r²SCAN predicts that Ru5Ir2Si2Ge2 (space group P3m1) (remark: doubtful: it includes the strain energy of another functional's geometry) has a ΔH_f of -0.13 eV per atom.